First-principles data

PET-OMat-S (machine-learned potential) gives YSc$_{2}$Pt$_{6}$Pd$_{3}$ (C2/m, monoclinic) a cell volume of 397.0 Å³ and a number of formula units Z of 2. r2SCAN gives Mo$_{2}$Co$_{3}$RhCu$_{2}$ (C222, orthorhombic) a cell volume (Z = 2) of 194.6 Å³ and a volume per atom of 12.16 Å³. r2SCAN gives Co2CuGe3 (C2/m) a cell volume of 647.5 Å³ and a number of formula units Z of 8. PBE+D3(BJ) predicts that BeO (Fm-3m) has a cell volume of 47.23 Å³ and a number of atoms in the cell of 8. r2SCAN gives cristobalite-type GeO$_{2}$ (P4$_{1}$2$_{1}$2, tetragonal) a cell volume of 176.6 Å³, a number of atoms in the cell of 12 and a volume per atom of 14.72 Å³. PET-OMat-S (machine-learned potential) predicts that Ti$_{4}$Mn$_{2}$Rh$_{4}$Au$_{2}$Al$_{3}$Ga (Fmm2, orthorhombic) has a cell volume of 923.8 Å³ and a number of formula units Z of 4. HSE06 gives K$_{4}$HF$_{3}$ (Pm-3m, cubic) a cell volume of 160.1 Å³ and a number of atoms in the cell of 8. rev-vdW-DF2 predicts that Ag$_{2}$CuAl$_{3}$ (Cmmm, orthorhombic) has a cell volume of 191.7 Å³ and a number of formula units Z of 2. PET-OMAD-S (machine-learned potential) predicts that LaRh$_{2}$GaGe (I4mm, tetragonal) has a cell volume of 182.6 Å³, a number of atoms in the cell of 10 and a volume per atom of 18.26 Å³. PBEsol predicts that BaSbH (P1, triclinic) has a cell volume (6 atoms) of 166.4 Å³. PBEsol predicts that Pd$_{7}$CuP$_{2}$ (I4/mmm, tetragonal) has a cell volume (20 atoms) of 289.0 Å³. LDA predicts that ordered In$_{0.5}$Al$_{0.5}$N (P-6m2, hexagonal) has a cell volume (4 atoms) of 48.97 Å³ and a volume per atom of 12.24 Å³. PBEsol predicts that half-Heusler MgCuSn has a cell volume of 233.0 Å³, a number of atoms in the cell of 12 and a volume per atom of 19.42 Å³. r2SCAN predicts that SrGa$_{2}$Si$_{2}$ (P-3m1, trigonal) has a cell volume (5 atoms) of 112.2 Å³. PBEsol predicts that IrPtRh$_{2}$ (P2/m, monoclinic) has a cell volume of 56.05 Å³, a number of atoms in the cell of 4 and a volume per atom of 14.01 Å³. SCAN+rVV10 predicts that SnS$_{2}$ (R-3m, rhombohedral) has a cell volume (hexagonal axes, 9 atoms) of 211.8 Å³ and a volume per atom of 23.53 Å³.